Simulation summary

According to r²SCAN, a neutral B vacancy defect in rhombohedral SrAl2O7B2 [R-3c, No. 167] (B-rich) has a formation energy of 10.7 eV. According to GGA-PBEsol, a neutral Cu antisite on the Ag site (next to 8 Ag and 4 In) in monoclinic InCuAg4 [Cm, No. 8] (36-atom cell, from the pure elements) has a formation energy of 0.3 eV. According to SCAN, a neutral Ge vacancy defect in orthorhombic WVGeSi3 [Amm2, No. 38] (36-atom cell, from the pure elements) (remark: doubtful: it includes the strain energy of another functional's geometry) has a formation energy of 2.5 eV. At the HSE level, a neutral H vacancy (site 2 of 2) in Na5H4F [R-3m] (40-atom cell, from the pure elements) (remark: doubtful: it includes the strain energy of another functional's geometry) shows a formation energy of 1.2 eV. At the DFT-LDA level, a neutral Ru vacancy defect (next to 6 Al and 3 U) in hexagonal AlRuU [P-62m, No. 189] (27-atom cell, from the pure elements) (remark: doubtful: it includes the strain energy of another functional's geometry) shows a formation energy of 2.4 eV. According to HSE, a neutral V vacancy in VWCr2 [P4/mmm] (32-atom cell, from the pure elements) (remark: doubtful: it includes the strain energy of another functional's geometry) has a formation energy of 5.2 eV. At the GGA-PBEsol level, a neutral Se antisite on the S site in rhombohedral Hg2Cd2SSe3 [R3m, No. 160] (32-atom cell, from the pure elements) shows a formation energy of 0.1 eV. At the r2SCAN+rVV10 level, a neutral Al antisite on the Y site in trigonal Al3Sc2YN6 [P-3m1, No. 164] (48-atom cell, from the pure elements) shows a formation energy of 1.1 eV. According to GGA-PBEsol, a neutral Sr vacancy defect in monoclinic MnCuSrSe3 [P21/m, No. 11] (24-atom cell, from the pure elements) has a formation energy of 3.7 eV. According to r²SCAN, a neutral V vacancy in Nb4VS8 [P63/mmc] (V-rich) has a formation energy of 3.3 eV. At the r2SCAN+SOC level, a neutral Al vacancy defect (10-fold site) in trigonal Al6CoGe2 [P31m, No. 157] (27-atom cell, from the pure elements) (remark: doubtful) shows a formation energy of 1.3 eV. According to r²SCAN, a neutral Cd vacancy defect (site 3 of 7) in rhombohedral Cd7S4Se3 [R3m, No. 160] (42-atom cell, from the pure elements) has a formation energy of 4.5 eV.